Computed values

formula; symmetry; functional; remark; adsorption energy of N by r2SCAN [eV]
TiGaGe; Cmcm; r2SCAN meta-GGA; −0.92 eV on another face; -0.20